Calculated properties

Hf$_3$Cu in P4/mmm, (110)-oriented surface, 6.6 Å thick
functional: r²SCAN
WF: 3.94 eV

La$_2$NiI in P6$_3$/mmc
functional: GGA-PBEsol
E$_f$: -0.72 eV per atom

ScInN$_2$ in R$\bar{3}$m, +0.8% equibiaxial strain in (0001)
functional: r²SCAN
atomic volume: 12.2 Å3/atom

Mn$_2$InUO$_6$ in R3
functional: r2SCAN+U
rigidity modulus: 57 GPa
elastic modulus: 151 GPa

alpha-Al$_2$O$_3$ in R$\bar{3}$c, gadolinium substitutional on aluminum (Gd$_{\mathrm{Al}}$)
functional: r2SCAN with HSE06 band edges
ZPL (e⁻ capture at q = +1): 6.82 eV
structural relaxation energy after a defect of charge +1 captures an electron: 1.60 eV
⟨ħω⟩ (e⁻ capture, initial q = +1): 84 meV
HR factor S, lower limit (e⁻ capture, charge state +1): 19.1
classical activation energy for non-radiative electron capture by a centre of charge +1: 4.24 eV
PL peak position for radiative electron capture by the +1 charge state: 5.22 eV

FrRb$_2$TaTe$_4$ in I$\bar{4}$2m, I$\bar{4}$2m ordering
functional: PET-MAD-S 1.6 (machine-learned potential)
atomic volume: 45.9 Å3/atom

Ca3GaN3 in P63/m
functional: GW (G0W0@r2SCAN)
calculated direct band gap: 2.18 eV
quasiparticle residue at the top of the valence band: 0.72
renormalisation factor Z at the conduction-band minimum: 0.79
calculated electronic band gap E$_g$ with SOC included: 1.91 eV
calculated minimum direct band gap with spin-orbit coupling: 2.18 eV

Li$_3$Cr$_2$TiSe$_6$ in C2/m
functional: r²SCAN
hole effective mass along b: 1.8 mₑ
hole effective mass at 19° from the normal to the bc plane: 3.9 mₑ
valence-band hole effective mass at an angle of 19° to c: 18 mₑ

Co$_4$Pd$_3$ in I4/mmm
functional: PET-OMat-S (machine-learned potential)
C$_{44}$: 101.3 GPa
Poisson's ratio (Voigt–Reuss–Hill average): 0.307
v$_L$ (polycrystal): 5.163 km s⁻¹
transverse sound velocity v$_t$ of the polycrystalline aggregate: 2.724 km s⁻¹
θ$_D$ from elastic constants: 386.8 K

Ba$_6$Mg$_{11}$F$_{34}$ in P$\bar{1}$
functional: r²SCAN
strongest IR peak position: 423 1/cm
I$_{IR}$ of the strongest band: 1036 km/mol
ΣI_IR: 12822 km/mol
highest polar LO phonon frequency: 586 1/cm

V$_4$SiTe$_4$S$_4$ in F$\bar{4}$3m
functional: r²SCAN
vib. free energy (50 K): 38 meV/atom
vib. free energy (100 K): 35 meV/atom
vib. free energy (200 K): 18 meV/atom
vib. free energy (298 K): -9 meV/atom
vib. free energy (600 K): -133 meV/atom
vib. free energy (1000 K): -356 meV/atom

GdCr$_3$(BO$_3$)$_4$ in R32
functional: HSE
calculated bandgap: 4.79 eV